First-principles data

Be4BC (P4/mmm) | r²SCAN | M_tot per f.u.: 0.00 μB
Hf2ZrCrN4 (Pmmm) | HSE12s (remark: another spin order may be lower) | M_tot per f.u.: 3.08 μB
Na2RuONBr5 (Pnma) | r2SCAN+rVV10 | total spin moment: 0.00 μB/formula unit
Sr₈Cu₃In₄N₅ (Immm, orthorhombic) | r²SCAN | total magnetic moment per formula unit: 0.00 μB
RuV2O6 (P42/mnm) | r²SCAN | total magnetic moment per formula unit: 0.00 μB
Sc₂InSe₄ (C2/m, monoclinic) | r²SCAN | total magnetic moment per formula unit: 0.00 μB
FePd₂ZnP (P4/nmm, tetragonal) | r²SCAN | total spin moment: 0.00 μB per formula unit
MgCO₃ (P6₃/mmc, hexagonal) | r2SCAN+rVV10 | magnetic moment per formula unit: 0.00 μB